First-principles data

Calculations on Lu7AgGe4O20 in P-1, triclinic with HSE06 yield a calculated band gap with spin-orbit coupling of 1.89 eV.
With r2SCAN+rVV10, we obtain for Cs3U3SnS8 in R-3m, rhombohedral a calculated band gap with spin-orbit coupling of 0.00 eV.
With HSE06, we obtain for Ti5P2Te4 in R-3m, rhombohedral a calculated band gap with spin-orbit coupling of 0.00 eV.
Calculations on Mg2Ir2B in Immm, orthorhombic with r2SCAN yield a calculated band gap with spin-orbit coupling of 0.00 eV.
Calculations on Sr2Pt3CuSi4 in P-4m2, tetragonal with r2SCAN yield a calculated band gap with spin-orbit coupling of 0.00 eV.
Calculations on SrIr4P3 in P4/mmm, tetragonal with r2SCAN yield a calculated band gap with spin-orbit coupling of 0.00 eV.
Calculations on YPt6Zn in P4/mmm, tetragonal with r2SCAN yield a calculated band gap with spin-orbit coupling of 0.00 eV.
Calculations on Ni4Pt5 in P1, triclinic with r2SCAN yield a calculated band gap with spin-orbit coupling of 0.00 eV.
With r2SCAN, we obtain for RhIr2Ga4 in I4/mmm, tetragonal a calculated band gap with spin-orbit coupling of 0.00 eV.
Calculations on BaCuAmS3 in Cmcm, orthorhombic with r2SCAN yield a calculated band gap with spin-orbit coupling of 0.00 eV.
With r2SCAN, we obtain for HfZrZn in I4mm a calculated band gap with spin-orbit coupling of 0.00 eV.
With r2SCAN+rVV10, we obtain for Y4SbTe3 in I4/mmm, tetragonal a calculated band gap with spin-orbit coupling of 0.00 eV.
Calculations on a chemically disordered alloy of Ag1.125Cu1.875PS4 in Pmn2_1, orthorhombic with HSE06 yield a calculated band gap with spin-orbit coupling of 2.30 eV, a calculated least direct gap of 2.38 eV and a calculated gap bowing of 0.40 eV.
With r2SCAN+rVV10, we obtain for Pd2PtBi4 in C2/m, monoclinic a calculated band gap with spin-orbit coupling of 0.00 eV.
With r2SCAN, we obtain for HfNiCu in Cmcm, orthorhombic a calculated band gap with spin-orbit coupling of 0.00 eV.
With r2SCAN+rVV10, we obtain for CaAgSn2Te4 in P2/m a calculated band gap with spin-orbit coupling of 0.00 eV.
With r2SCAN, we obtain for Ca2Pt3Ge4 in Cmce, orthorhombic a calculated band gap with spin-orbit coupling of 0.00 eV.
With HSE06, we obtain for LaIrPdSb2 in P4/nmm a calculated band gap with spin-orbit coupling of 0.00 eV.
With r2SCAN+rVV10, we obtain for La4GeAsTe2 in P2/m, monoclinic a calculated band gap with spin-orbit coupling of 0.00 eV.
Calculations on Pd2PtAu8 in C2/m, monoclinic with r2SCAN yield a calculated band gap with spin-orbit coupling of 0.00 eV.
With HSE06, we obtain for BiSbAs2 in R3m, rhombohedral a calculated band gap with spin-orbit coupling of 0.00 eV.
Calculations on TiNb4Te8 in P6_3/mmc, hexagonal with r2SCAN+rVV10 yield a calculated band gap with spin-orbit coupling of 0.00 eV.
Calculations on Tl4CaCd3F12 in Im-3m, cubic with HSE06 yield a calculated band gap with spin-orbit coupling of 5.21 eV.
Calculations on HfNb2Al2 in P4/mbm with r2SCAN yield a calculated band gap with spin-orbit coupling of 0.00 eV.
With r2SCAN, we obtain for Pr2AuP2O in C2/m (remark: 4f levels left out) a calculated band gap with spin-orbit coupling of 0.00 eV.
With r2SCAN, we obtain for Ba5Pt2Au2 in Cmce, orthorhombic a calculated band gap with spin-orbit coupling of 0.00 eV.
Calculations on Tl2HgPtBr6 in Fm-3m with HSE06 yield a calculated band gap with spin-orbit coupling of 0.00 eV.
With r2SCAN, we obtain for Ba3Al2Sn2 in Immm, orthorhombic a calculated band gap with spin-orbit coupling of 0.00 eV.
Calculations on MgAuAl2 in Cmcm, orthorhombic with r2SCAN yield a calculated band gap with spin-orbit coupling of 0.00 eV.
Calculations on K4PbU3O12 in Im-3m, cubic with HSE06 yield a calculated band gap with spin-orbit coupling of 2.92 eV.
With r2SCAN+rVV10, we obtain for Y3BiAs in Pnma, orthorhombic a calculated band gap with spin-orbit coupling of 0.00 eV.
Calculations on Sn6SeS5 in C2/m, monoclinic with HSE06 yield a calculated band gap with spin-orbit coupling of 0.16 eV.